Simulation summary

With r2SCAN+U, we obtain for NaSr9Fe5Mo5O30 (I-4) a cell volume V of 1234 Å³ and a number of formula units Z of 2. Calculations on HfZrTi2O8 (Cmm2) with PBE yield a unit cell volume of 282.6 Å³ and a number of formula units Z of 2. Calculations on Ni3CuAuAg3Sn4 (P2/m) with PBE yield a unit cell volume of 215.7 Å³ and a number of formula units Z of 1. Calculations on rhombohedral ScMg2HfPd4 (R-3m) with r2SCAN yield a unit cell volume (hexagonal axes) of 406.6 Å³ and a number of atoms in the cell of 24. With PBEsol, we obtain for Hf2RuZn (P4/mmm) a unit cell volume (Z = 1) of 67.92 Å³. Calculations on monoclinic ordered Sr0.5Ca1.5GeO4 (Pm) with r2SCAN yield a unit cell volume (14 atoms) of 171.2 Å³. With r2SCAN, we obtain for orthorhombic PbGe2Si2 (Imm2) a unit cell volume (Z = 4) of 494.8 Å³. With r2SCAN, we obtain for Ga2PAs (Cm) a unit cell volume of 514.6 Å³ and a number of atoms in the cell of 24.